* monoclinic Na₃Li₂InO₄ (C2, monoclinic): GAM (remark: doubtful: it includes the strain energy of another functional's geometry) mixing energy relative to Li₅InO₄ and Na₅InO₄ in the C2/m structure 47.65 meV/atom